Simulation summary

Compound; Symmetry; Functional; Result
Zr3Pd4Bi2Sb2; I-42m; r2SCAN shifted to the HSE06 gap; "long-wavelength index of refraction 4.23; electronic contribution to the dielectric constant 17.9; refractive index at 589 nm 5.49; birefringence Δn at long wavelengths 0.119; birefringence value (Δn) at λ = 589 nm 0.365; lowest photon energy with direct absorption coefficient α_dir ≥ 1 μm⁻¹ 1.34 eV"
TlS3Br; P-1; r2SCAN+rVV10 shifted to the HSE06 gap; "long-wavelength index of refraction 2.31; electronic contribution to the dielectric constant 5.33; refractive index at 589 nm 2.47; birefringence Δn at long wavelengths 0.349; birefringence value (Δn) at λ = 589 nm 0.425; lowest photon energy with direct absorption coefficient α_dir ≥ 1 μm⁻¹ 2.72 eV"
CsGdMnTe3; Cmcm; r2SCAN+rVV10 shifted to the HSE06 gap; "long-wavelength index of refraction 2.50; electronic contribution to the dielectric constant 6.26; refractive index at 589 nm 2.84; birefringence Δn at long wavelengths 0.215; birefringence value (Δn) at λ = 589 nm 0.423; lowest photon energy with direct absorption coefficient α_dir ≥ 1 μm⁻¹ 2.45 eV"
NaCu2TaSe4; P-42m; r2SCAN+rVV10 shifted to the HSE06 gap; "long-wavelength index of refraction 2.30; electronic contribution to the dielectric constant 5.31; refractive index at 589 nm 2.48; birefringence Δn at long wavelengths 0.210; birefringence value (Δn) at λ = 589 nm 0.277; lowest photon energy with direct absorption coefficient α_dir ≥ 1 μm⁻¹ 2.91 eV"
C14H15N5O4; P-1; r2SCAN+rVV10 shifted to the HSE06 gap; "long-wavelength index of refraction 1.84; electronic contribution to the dielectric constant 3.38; refractive index at 589 nm 1.94; birefringence Δn at long wavelengths 0.499; birefringence value (Δn) at λ = 589 nm 0.659; lowest photon energy with direct absorption coefficient α_dir ≥ 1 μm⁻¹ 3.21 eV"
Bi2AlS4Br; C2/m; r2SCAN shifted to the HSE06 gap + spin-orbit coupling; "long-wavelength index of refraction 2.98; electronic contribution to the dielectric constant 8.88; refractive index at 589 nm 3.51; birefringence Δn at long wavelengths 0.273; birefringence value (Δn) at λ = 589 nm 0.406; lowest photon energy with direct absorption coefficient α_dir ≥ 1 μm⁻¹ 2.16 eV"
cesium hexafluorogermanate; Fm-3m; r2SCAN shifted to the HSE06 gap; "long-wavelength index of refraction 1.44; electronic contribution to the dielectric constant 2.07; refractive index at 589 nm 1.44; ν_d 98; lowest photon energy with direct absorption coefficient α_dir ≥ 1 μm⁻¹ 9.16 eV; theoretical energy difference ΔE (absorption onset minus band gap) 0.41 eV"
cesium tetrafluoroaurate; Immm; r2SCAN shifted to the HSE06 gap; "long-wavelength index of refraction 1.62; electronic contribution to the dielectric constant 2.64; refractive index at 589 nm 1.64; birefringence Δn at long wavelengths 0.187; birefringence value (Δn) at λ = 589 nm 0.203; ν_d 46"
CsLiHg2Br6; R-3; r2SCAN+rVV10 shifted to the HSE06 gap; "long-wavelength index of refraction 1.89; electronic contribution to the dielectric constant 3.55; refractive index at 589 nm 1.96; birefringence Δn at long wavelengths 0.041; birefringence value (Δn) at λ = 589 nm 0.057; ν_d 16"
C34H30O8; P-1; r2SCAN+rVV10 shifted to the HSE06 gap; "long-wavelength index of refraction 1.87; electronic contribution to the dielectric constant 3.50; refractive index at 589 nm 2.04; birefringence Δn at long wavelengths 0.729; birefringence value (Δn) at λ = 589 nm 1.063; lowest photon energy with direct absorption coefficient α_dir ≥ 1 μm⁻¹ 2.90 eV"
Cs3KAu4; Pmmm; r2SCAN shifted to the HSE06 gap; "long-wavelength index of refraction 2.53; electronic contribution to the dielectric constant 6.40; refractive index at 589 nm 3.07; birefringence Δn at long wavelengths 0.021; birefringence value (Δn) at λ = 589 nm 0.010; lowest photon energy with direct absorption coefficient α_dir ≥ 1 μm⁻¹ 1.63 eV"
Mg30ZnMnO32; P4/mmm; r2SCAN+U shifted to the HSE06 gap; "long-wavelength index of refraction 1.71; electronic contribution to the dielectric constant 2.93; refractive index at 589 nm 1.73; birefringence Δn at long wavelengths 0.004; birefringence value (Δn) at λ = 589 nm 0.005; ν_d 61"
Sc2SeO6; P321; r2SCAN shifted to the HSE06 gap; "long-wavelength index of refraction 1.98; electronic contribution to the dielectric constant 3.91; refractive index at 589 nm 2.01; birefringence Δn at long wavelengths 0.026; birefringence value (Δn) at λ = 589 nm 0.029; ν_d 39"
LiSnSbCl6; P312; r2SCAN+rVV10 shifted to the HSE06 gap; "long-wavelength index of refraction 2.17; electronic contribution to the dielectric constant 4.73; refractive index at 589 nm 2.31; birefringence Δn at long wavelengths 0.009; birefringence value (Δn) at λ = 589 nm 0.027; ν_d 10"
Zn2BeWN4; Pmn21; r2SCAN shifted to the HSE06 gap; "long-wavelength index of refraction 2.49; electronic contribution to the dielectric constant 6.18; refractive index at 589 nm 2.59; birefringence Δn at long wavelengths 0.093; birefringence value (Δn) at λ = 589 nm 0.111; ν_d 20"
RhF4; Cmmm; r2SCAN+rVV10 shifted to the HSE06 gap; "long-wavelength index of refraction 1.94; electronic contribution to the dielectric constant 3.76; refractive index at 589 nm 2.10; birefringence Δn at long wavelengths 0.443; birefringence value (Δn) at λ = 589 nm 0.485; lowest photon energy with direct absorption coefficient α_dir ≥ 1 μm⁻¹ 2.46 eV"